DFT results

When holes in strontium tungsten oxide (Sr₂WO₅) (C2/c) is calculated with r2SCAN + spin-orbit coupling, the S (600 K, doping 1e+18 cm⁻³) is 704 μV K⁻¹, the S (600 K, doping 1e+19 cm⁻³) is 506 μV K⁻¹, the S (600 K, doping 1e+20 cm⁻³) is 310 μV K⁻¹ and the S (600 K, doping 1e+21 cm⁻³) is 130 μV K⁻¹.
We ran DFT-LDA on ordered CoAsTe₀.₇₅Se₀.₂₅ (R3) and found that its theoretical band gap is 0.30 eV.